DFT results

| Crystal | Space group | Functional | Remark | Result |
|---|---|---|---|---|
| Cu2TlSbS4 | C222, #21 | Boltzmann equation in r2SCAN | without scattering by electrons | ratio of κL in the most conductive direction to that in the least conductive at 300 K (Boltzmann transport, r²SCAN) 4.52; smallest principal value of the lattice thermal conductivity tensor at 300 K from the Boltzmann transport equation with r²SCAN 0.22 W/mK; r2SCAN direction-averaged lattice thermal conductivity κL at 300 K 0.70 W/mK |
| Al7GaO12 | R-3, #148 | Boltzmann equation in r2SCAN | - | ratio of κL in the most conductive direction to that in the least conductive at 300 K (Boltzmann transport, r²SCAN) 1.11; smallest principal value of the lattice thermal conductivity tensor at 300 K from the Boltzmann transport equation with r²SCAN 18.51 W/mK; average phonon linewidth-to-frequency ratio at 300 K from the Boltzmann transport equation with r2SCAN 0.88 %; orientation-averaged phonon thermal conductivity at 300 K from r²SCAN Boltzmann transport calculations 19.18 W/mK; average lattice thermal conductivity at 300 K for a grain size of 20 nm (r2SCAN) 5.89 W/mK |